Calculated properties

formula  symmetry  theory  upper limit of the Fermi level under n-type doping, measured down from the CBM [eV]
SnMgLiNaSe4  P21, no. 4  the study of doping limits (r2SCAN+rVV10, against HSE06's band edges)  1.08